CdSnSb₂ (I4̄2d, no. 122), T/K = 300; r2SCAN+rVV10; 100 × F_cubic/F_harmonic at classical thermal displacements 20; four-phonon share of heat-carrying phonon scattering in per cent 23; 100 × κ_C/(κ_P + κ_C) 2